Q: What does the study of a defect (r²SCAN, against HSE06's band edges) give for hydrogen in an interstitial position in Ag<sub>2</sub>AlBS<sub>4</sub> (space group No. 82)?
A: The mid-gap defect formation energy in the most favourable chemical-potential limit is 1.76 eV.

Q: What does r²SCAN give for rhombohedral perovskite lanthanum aluminate (at 300 K)?
A: The median mean free path Λ of thermal energy carriers is 4.1 nm, the median v<sub>g</sub> of heat-carrying phonons is 3.7 km s⁻¹ and the thermal-conductivity-weighted median phonon lifetime is 1.1 ps.